Simulation summary

## Bi-doped Cu5Sn4 (Bi on 5/12 Sn sites)
DFT (r2SCAN) results
remark: it fails the test of stability
volume change relative to the constituent elements: -8.73 %
formation enthalpy: 0.0592 eV/atom
formation energy relative to competing phases: 0.086 eV/atom

## Zn-doped CuSn (Zn on 5/10 Cu sites)
DFT (r2SCAN) results
volume change relative to the constituent elements: -0.256 %
formation enthalpy: -0.0224 eV/atom
formation energy relative to competing phases: 0.038 eV/atom

## In-doped PdSn2 (In on 2/16 Sn sites)
DFT (r2SCAN) results
volume change relative to the constituent elements: -6.96 %
formation enthalpy: -0.440 eV/atom
formation energy relative to competing phases: -0.011 eV/atom

## Ga-doped NiSn (Ga on 4/10 Sn sites)
DFT (r2SCAN) results
remark: it fails the test of stability
volume change relative to the constituent elements: -9.79 %
formation enthalpy: -0.2361 eV/atom
formation energy relative to competing phases: 0.0877 eV/atom

## NiSb with Ag on 5 of 10 Ni sites and Pb on 5 of 10 Sb sites
DFT (r2SCAN) results
remark: it fails the test of stability
volume change relative to the constituent elements: -6.16 %
formation enthalpy: -0.0167 eV/atom
formation energy relative to competing phases: 0.1107 eV/atom

## AuSn2 with silver occupying 3 out of 8 gold sites and aluminum occupying 5 out of 16 tin sites
DFT (r2SCAN) results
remark: it fails the test of stability
volume change relative to the constituent elements: 4.64 %
formation enthalpy: -0.0676 eV/atom
formation energy relative to competing phases: 0.13 eV/atom

## In-doped CuSn (In on 4/10 Sn sites)
DFT (r2SCAN) results
volume change relative to the constituent elements: -4.00 %
formation enthalpy: -0.0426 eV/atom
formation energy relative to competing phases: -0.00061 eV/atom

## Ni-doped CuAl (Ni on 4/10 Cu sites)
DFT (r2SCAN) results
volume change relative to the constituent elements: -2.22 %
formation enthalpy: -0.4074 eV/atom
formation energy relative to competing phases: 0.0301 eV/atom

## Au-doped Pd3Sn (Au on 3/15 Pd sites)
DFT (r2SCAN) results
volume change relative to the constituent elements: -10.8 %
formation enthalpy: -0.450 eV/atom
formation energy relative to competing phases: 0.027 eV/atom

## Cu5Zn8 crystal
DFT (r2SCAN) results
volume change relative to the constituent elements: -3.48 %
formation enthalpy: -156 kJ/mol
formation energy relative to competing phases: -52 kJ/mol
E-modulus: 192 GPa
bulk elastic modulus: 126 GPa
elastic shear modulus: 77 GPa

## CuZn with Au on 1 of 10 Cu sites and Ga on 3 of 10 Zn sites
DFT (r2SCAN) results
volume change relative to the constituent elements: -7.02 %
formation enthalpy: -0.1007 eV/atom
formation energy relative to competing phases: 0.0330 eV/atom

## Au5Sn with iron occupying 2 out of 20 gold sites and zinc occupying 1 out of 4 tin sites
DFT (r2SCAN) results
volume change relative to the constituent elements: -2.48 %
formation enthalpy: -0.000783 eV/atom
formation energy relative to competing phases: 0.073 eV/atom

## Ni3In with gold occupying 7 out of 18 nickel sites and antimony occupying 3 out of 6 indium sites
DFT (r2SCAN) results
remark: it fails the test of stability
volume change relative to the constituent elements: -12.0 %
formation enthalpy: -0.0255 eV/atom
formation energy relative to competing phases: 0.11 eV/atom

## Au7In3 crystal
DFT (r2SCAN) results
volume change relative to the constituent elements: -4.80 %
formation enthalpy: -163.8 kJ/mol
formation energy relative to competing phases: -3.4 kJ/mol

## Sn-doped AuGa2 (Sn on 1/14 Ga sites)
DFT (r2SCAN) results
volume change relative to the constituent elements: 1.75 %
formation enthalpy: -0.211 eV/atom
formation energy relative to competing phases: 0.0099 eV/atom